Computed values

PBEsol+SOC predicts that tetragonal Ru₂Si₃ (I4/mmm) has a total magnetic moment per atom of 0.14 μB/atom.

r2SCAN+U predicts that monoclinic BiMnFeAmO₆ (P2₁) has a total magnetic moment per atom of 0.10 μB/atom.

r²SCAN predicts that Y2AuAl (Amm2) has a total magnetic moment per atom of 0.00 μB/atom.

r²SCAN gives orthorhombic Sc₂Mg₃Zr₃ (Amm2) a total magnetic moment per atom of 0.00 μB/atom.

r2SCAN+rVV10 gives orthorhombic Sr₃AlP₃ (Cmce) a total magnetic moment per atom of 0.00 μB/atom.

r²SCAN gives monoclinic Ga₅Ge₂ (C2/m) a total magnetic moment per atom of 0.00 μB/atom.

r2SCAN+rVV10 predicts that orthorhombic Cu₃Nb₂N₃S (Cmcm) has a total magnetic moment per atom of 0.00 μB/atom.

r2SCAN+U gives monoclinic CaCrF₅ (C2/c) a total magnetic moment per atom of 0.00 μB/atom.

r²SCAN gives orthorhombic Y₄RhGa₃ (Pmm2) a total magnetic moment per atom of 0.10 μB/atom.

r²SCAN gives tetragonal BaHfN₂ (P4/nmm) a total magnetic moment per atom of 0.00 μB/atom.

HSE predicts that β-Ge₃N₄ (P6₃/m) has a total magnetic moment per atom of 0.00 μB/atom.

r2SCAN+rVV10 gives monoclinic Tl₂YUSe₄ (P2/m) a total magnetic moment per atom of 0.00 μB/atom.

r2SCAN+U predicts that orthorhombic Cs₂LiPuI₅ (Cmc2₁) has a total magnetic moment per atom of 0.67 μB/atom.

r2SCANh predicts that hexagonal Na₃P (P6₃/mmc) has a total magnetic moment per atom of 0.00 μB/atom.

r²SCAN predicts that monoclinic FeNi₄Ga (C2/m) has a total magnetic moment per atom of 0.00 μB/atom.

r²SCAN gives orthorhombic Sr₂Pt₄In₃ (Cmce) a total magnetic moment per atom of 0.00 μB/atom.

r2SCAN+D3(BJ)-ATM gives tetragonal Rh₂Cu₃ (I4/mmm) (under 16 GPa) (remark: doubtful) a total magnetic moment per atom of 0.30 μB/atom.

r2SCAN+rVV10 predicts that trigonal NaLiSbCl₆ (P3̄1c) has a total magnetic moment per atom of 0.11 μB/atom.

r²SCAN predicts that monoclinic Cs₂RbAg (P2₁/m) has a total magnetic moment per atom of 0.00 μB/atom.

r2SCAN+U gives orthorhombic Ca₂MnGaO₅ (Pnma) a total magnetic moment per atom of 0.44 μB/atom.

HSE gives RaSn3O4 (P-62c) a total magnetic moment per atom of 0.00 μB/atom.

BEEF-vdW predicts that rhombohedral LiOsCl₆ (R3̄) has a total magnetic moment per atom of 0.38 μB/atom.

r²SCAN predicts that the (100) surface of RuPd2NiGe2 (P42/nmc) (3.7 Å film) has a total magnetic moment per atom of 0.22 μB/atom.

r2SCAN+U predicts that triclinic Lu₂CuPo₂O₆(SO₄)₂ (P1̄) has a total magnetic moment per atom of 0.05 μB/atom.